First-principles data

rhombohedral scandium(III) chloride (ScCl3) [No. 148], calculated at 300 K by r2SCAN+rVV10 -> lattice thermal conductivity along the a axis within a single 100 nm grain 2.8 W/m-K, b-axis κph within one 100 nm crystallite 2.8 W/m-K, lattice thermal conductivity κL of an individual 100 nm crystallite along the c axis 0.65 W/m-K
BaSrS2 [P4/nmm], at 300 K by r2SCAN+rVV10 -> lattice thermal conductivity along the a axis within a single 100 nm grain 3.5 W/m-K, b-axis κph within one 100 nm crystallite 3.5 W/m-K, lattice thermal conductivity κL of an individual 100 nm crystallite along the c axis 2.2 W/m-K
orthorhombic HfGeS3 [No. 62], calculated at 300 K by r2SCAN+rVV10 -> lattice thermal conductivity along the a axis within a single 100 nm grain 0.65 W/m-K, b-axis κph within one 100 nm crystallite 7.2 W/m-K, lattice thermal conductivity κL of an individual 100 nm crystallite along the c axis 0.48 W/m-K
monoclinic MnIn2Cr2S6 [No. 12], calculated at 300 K by r2SCAN meta-GGA (remark: metallic, and in good metals electrons carry most of the heat; the lattice part leaves out scattering by electrons, so may be too high) -> lattice thermal conductivity along the a axis within a single 100 nm grain 1.8 W/m-K, b-axis κph within one 100 nm crystallite 1.5 W/m-K, lattice thermal conductivity κL of an individual 100 nm crystallite along the c axis 1.5 W/m-K
YPS [Pnma], at 300 K by r2SCAN meta-GGA -> lattice thermal conductivity along the a axis within a single 100 nm grain 5.2 W/m-K, b-axis κph within one 100 nm crystallite 6.6 W/m-K, lattice thermal conductivity κL of an individual 100 nm crystallite along the c axis 2.4 W/m-K
rhombohedral RbCrSe2 [No. 160], calculated at 600 K by r2SCAN meta-GGA -> lattice thermal conductivity along the a axis within a single 100 nm grain 2.1 W/m-K, b-axis κph within one 100 nm crystallite 2.1 W/m-K, lattice thermal conductivity κL of an individual 100 nm crystallite along the c axis 0.92 W/m-K
orthorhombic Ba4Mn3O7(BO3) [No. 38], calculated at 300 K by r2SCAN+U -> lattice thermal conductivity along the a axis within a single 100 nm grain 2.4 W/m-K, b-axis κph within one 100 nm crystallite 1.0 W/m-K, lattice thermal conductivity κL of an individual 100 nm crystallite along the c axis 1.4 W/m-K